First-principles data

KNb3O6(SeO3)2 (No. 155) by r²SCANh -> M_tot per f.u. 0.00 μ_B
Zr4ON (No. 109) by DFT-r2SCAN -> M_tot per f.u. 0.00 μ_B
Sc2CoP (No. 38) by DFT-r2SCAN -> M_tot per f.u. 0.00 μ_B
Ba2ZrMnO6 (No. 123) by DFT-HSE06 (remark: not the ground state) -> M_tot per f.u. 3.0 μ_B
Pb25Mg7Se8S24 (No. 160) by r²SCAN+rVV10 -> M_tot per f.u. 0.00 μ_B
Rb2VI5Br (No. 107) by DFT-HSE06 (remark: another spin order may be lower) -> M_tot per f.u. 1.00 μ_B
Zn2GeSe4 (No. 121) by HSE06+D3 -> M_tot per f.u. 0.00 μ_B
BaScMnO4 (Pnma) by PBE+U -> M_tot per f.u. 0.00 μ_B
Y2Co2Ga (No. 71) by DFT-r2SCAN -> M_tot per f.u. 2.38 μ_B
AgSc31Se32S16 (No. 12) by r²SCANh -> M_tot per f.u. 0.00 μ_B
V3WO8 (Cmmm) by LAK (remark: other calculations of this phase find no net moment) -> M_tot per f.u. 5.00 μ_B
Mn2RhO6 (No. 136) by r²SCAN+U -> M_tot per f.u. 0.00 μ_B
NaAsS2 (No. 14) by r²SCAN+rVV10 -> M_tot per f.u. 0.00 μ_B
Hg2CdZnS4 (No. 160) by r²SCAN+rVV10 -> M_tot per f.u. 0.00 μ_B
ZrMoCo6 (No. 25) by DFT-PBEsol (remark: another spin order may be lower) -> M_tot per f.u. 3.69 μ_B
Ti5Co (No. 123) by DFT-PBEsol -> M_tot per f.u. 0.13 μ_B